Simulation summary

crystal & symmetry & theory & lowest q = 0 optical phonon frequency ν$_{opt}$ (minus sign if imaginary) [cm⁻¹] \\
\hline
N4 Nb2 Ti1 W1 & P3m1, No. 156 & PBEsol & 115.2 \\